DFT results

Formula & Space group & Functional & Remark & Result \\
\hline
Na4PrPu3S8 & No. 166 & r2SCAN & 4f levels left out & hull distance 0.0 meV/atom; density 5.26 g/cm3; total mag. moment w/o 4f contribution 15.00 μB per formula unit \\
BiIn2IrO8 & No. 65 & r2SCAN & - & avg. on-site spring constant k of Bi 382 N/m; avg. on-site spring constant k of In 256 N/m; avg. on-site spring constant k of Ir 683 N/m; avg. on-site spring constant k of O 210 N/m \\